Computed values

When FeNbSe2 in P21/c, monoclinic is calculated with r2SCAN+rVV10, the log moment slope with log volume is 0.41 and the hydrostatic bulk modulus is 33.5 GPa.
When BaIr2GeP in I4mm, tetragonal is calculated with r²SCAN, the shear modulus is 52.8 GPa, the Young's modulus is 134 GPa, the Poisson ratio is 0.27, the density is 9.90 g/cm³, the hydrostatic bulk modulus is 87.8 GPa and the universal anisotropy index is 1.3.
We ran r2SCAN+rVV10 with HSE06 band edges on Zn_Se in Mg3ZnSe4 in P-43m, cubic (remark: further charges may be stable) and found that its unpaired electrons (charge +4) is 0.00, its unpaired electrons (charge +2) is 0.00, its unpaired electrons (charge +1) is 1, its unpaired electrons (charge 0) is 0.00 and its unpaired electrons (charge -1) is 1.
When Ti4PAsBiSb in P2/m, monoclinic is calculated with HISS+SOC, the density of states within about 0.2 eV of the Fermi level is 0.368 states/eV per atom.
We ran WC on Al2PSb in Pmc21, orthorhombic and found that its computed widest gap near the Fermi level is 0.790 eV and its computed gap between filled and empty levels is 0.790 eV.
We ran HSE on LiVF3 in R3c and found that its sizes of the largest moments within atomic spheres (V) is 2.29 μB.
We ran r2SCAN+rVV10 on In6I3BrCl2 in C2/m, monoclinic and found that its energy above hull is 51 meV/atom, its cohesive energy is 2.70 eV/atom, its density is 4.96 g/cm³ and its formation energy with spin-orbit coupling is -0.659 eV/atom.
When Cs2RhCl2F4 in I4/mmm is calculated with r²SCAN, the electrons per atom (filled shells, Cs 5p) is 6.0, the band centre from the valence band top (filled shells, Cs 5p) is -6.33 eV, the electrons per atom (filled shells, Rh 4d) is 6.8, the band centre from the valence band top (filled shells, Rh 4d) is -3.25 eV, the electrons per atom (filled shells, Cl 3p) is 5.5 and the band centre from the valence band top (filled shells, Cl 3p) is -1.63 eV.